Simulation summary

half-Heusler IrTiAs was studied in HSE06, where its volume of the conventional unit cell (12 atoms) equals 202.6 Å³ and its volume per atom equals 16.88 Å³.

Within r2SCAN, CaGeTeSe (P2/m) is found to have a unit cell volume (8 atoms) of 219.2 Å³.

monoclinic Mn2Ca2O2SeS (Cm, #8) was studied in r2SCAN, where its volume of the unit cell (Z = 2) equals 301.0 Å³.

Within PET-OMat-S (machine-learned potential), monoclinic SnCu2Te3 (Cm, #8) is found to have a unit cell volume of 352.8 Å³, a number of atoms in the cell of 12 and a volume per atom of 29.40 Å³.

orthorhombic magnesium germanium nitride (Pna21, #33) was studied in PBE, where its unit-cell volume (16 atoms) equals 193.0 Å³.

GeScSbSe4 (I-4m2) was studied in PET-OMat-S (machine-learned potential), where its conventional cell volume (14 atoms) equals 356.6 Å³.

Within r2SCAN, beta-Ca2(SO4)2·H2O is found to have a volume of the unit cell (Z = 3) of 539.1 Å³.

Within MACE-MPA-0 (machine-learned potential), monoclinic Cd3Mg3Se4S2 (Cm, #8) is found to have a unit cell volume of 657.7 Å³ and a number of formula units Z of 2.

Within r2SCAN+rVV10, CaLa2Te4 (I-42d) is found to have a volume of the conventional unit cell (28 atoms) of 896.8 Å³.

monoclinic Sc3YLi4Te8 (C2/m, #12) was studied in PET-OMat-S (machine-learned potential), where its unit cell volume equals 851.2 Å³ and its number of formula units Z equals 2.

Within r2SCAN+U, orthorhombic Fe2LiSbO6 (Pmn21, #31) is found to have a cell volume (20 atoms) of 214.4 Å³.

Within PET-OMat-S (machine-learned potential), monoclinic NbAg2LiSe2S2 (P2, #3) is found to have a cell volume of 232.3 Å³ and a number of atoms in the cell of 8.

tetragonal ReV4As4 (I4/m, #87) was studied in r2SCAN, where its conventional cell volume (18 atoms) equals 279.9 Å³.

monoclinic Cd2Ag4Ge2SeSTe6 (Pm, #6) was studied in PBEsol, where its cell volume equals 466.6 Å³, its number of formula units Z equals 1 and its volume per atom equals 29.16 Å³.

triclinic MnW7P16O56 (P-1, #2) was studied in r2SCAN+U, where its volume of the unit cell (Z = 1) equals 1052 Å³.

rhombohedral RuWN (R3m, #160) was studied in LDA, where its cell volume (hexagonal axes, 9 atoms) equals 101.6 Å³.

Within LDA, tetragonal GaCo2Ir2Fe2Si (P-4m2, #115) is found to have a cell volume of 94.53 Å³ and a number of atoms in the cell of 8.

chalcopyrite CuAlSe2 (I-42d) was studied in PBE, where its unit cell volume equals 355.7 Å³ and its number of atoms in the cell equals 16.

tetragonal Ga3Rh (P42/mnm, #136) was studied in r2SCAN+D4, where its unit cell volume (Z = 4) equals 272.5 Å³ and its volume per atom equals 17.03 Å³.

Within r2SCAN, InGa4P2As3 (R3m) is found to have a volume of the unit cell (hexagonal axes) of 684.8 Å³ and a number of formula units Z of 3.

defect chalcopyrite mercury thiogallate was studied in r2SCAN, where its volume of the unit cell equals 320.5 Å³ and its number of formula units Z equals 2.

cubic SnHfSr2O6 (Fm-3m, #225) was studied in PBEsol, where its unit cell volume (Z = 4) equals 544.5 Å³ and its volume per atom equals 13.61 Å³.

Within MACE-MPA-0 (machine-learned potential), tetragonal NiPdCo2Fe4 (P4mm, #99) (remark: doubtful: it relaxed to a cell whose proportions differ from the given one's by over 8%) is found to have a unit cell volume (8 atoms) of 98.53 Å³.

Within r2SCAN+rVV10, wurtzite zinc(II) selenide is found to have a unit cell volume (Z = 2) of 89.80 Å³.

trigonal ScY3C2S2 (P3m1, #156) was studied in PBEsol, where its unit-cell volume (8 atoms) equals 141.2 Å³ and its volume per atom equals 17.65 Å³.

hexagonal Pb3La5 (P63/mcm, #193) was studied in PBE, where its cell volume (16 atoms) equals 568.2 Å³ and its volume per atom equals 35.51 Å³.

Within r2SCAN, monoclinic Sc3Te2S2 (C2/m, #12) is found to have a cell volume V of 333.5 Å³, a number of formula units Z of 2 and a volume per atom of 23.82 Å³.

Within PBE+D3(BJ), cubic antiperovskite PbSr3O is found to have a unit cell volume (Z = 1) of 135.8 Å³ and a volume per atom of 27.15 Å³.

Within r2SCAN, half-Heusler yttrium platinum bismuthide is found to have a conventional cell volume (Z = 4) of 301.5 Å³.

trigonal Mo2TaSe2Te4 (P3m1, #156) was studied in vdW-DF-cx, where its cell volume V (9 atoms) equals 222.2 Å³.

WTiSn2Se8 (C2/m) was studied in PBEsol, where its conventional cell volume (Z = 2) equals 588.4 Å³ and its volume per atom equals 24.52 Å³.

Within r2SCAN, rhombohedral LiFeC2O6 (R-3, #148) is found to have a unit cell volume (hexagonal axes, 30 atoms) of 277.2 Å³ and a volume per atom of 9.240 Å³.